Calculated properties

[r2SCAN meta-GGA] monoclinic Sr8ZnIn2 (C2/m): second-order elastic constant C11 = 28.8 GPa, second-order elastic constant C12 = 12.9 GPa, second-order elastic constant C13 = 9.5 GPa, second-order elastic constant C22 = 38.2 GPa, second-order elastic constant C23 = 14.5 GPa, second-order elastic constant C33 = 30.2 GPa
[HSE12s] Cd5ZnSSe5 (R3), -1% biaxial strain in the (0001) plane: softest optical mode frequency at q = 0 (negative if unstable) = 39.79 cm^-1
[HSE06+D3] trigonal MoTeSe (P-3m1): magnetization M = 0.0 μB/atom
[r2SCAN meta-GGA] rhombohedral Y3Fe8Al (R3m): calculated VBM–CBM gap = 0.0 eV
[r2SCAN+rVV10 with HSE06 band edges] fcc palladium(110) contact on orthorhombic HfGeTe4(010) (remark: this method failed a lab check: a barrier's change between two metals on one substrate): Φ_Bn = 0.33 eV, Φ_Bp = 0.32 eV
[HSE06+D3] Bi2O3 (R3m): calculated minimum direct energy gap = 3.792 eV; vs observed: Bi2O3 (β, tetragonal, P-421c): band gap = 2.58 eV
[HSE06 hybrid DFT] tetragonal Cs3Mn2Cl2F5 (I4/mmm): max abs(m) in Mn atomic spheres = 4.24 μ_B
[r2SCAN+rVV10] monoclinic TlPb2NpBr8 (P2/m): energy above the convex hull = 83 meV/atom, E_coh per atom = 3.38 eV per atom, density = 5.61 g cm⁻³, DFT+SOC formation energy = -1.187 eV per atom